First-principles data

compound; space group; functional; result
orthorhombic FeCo3Ni2; Cmmm; EAM (force field); "unit cell volume 133.6 Å³; number of atoms in the cell 12; volume per atom 11.13 Å³"
rhombohedral Y6BiO12; R-3; vdW-DF3-opt1; "unit cell volume (hexagonal axes, 57 atoms) 787.8 Å³; volume per atom 13.82 Å³"